F-43m AlAs(100) on I-4 Cu2ZnSnSe4(100) / r2SCAN+rVV10 / ideal work of separation: 2.44 J/m² / shortest interfacial contact distance: 2.35 angstrom / interface dipole: 0.842 eV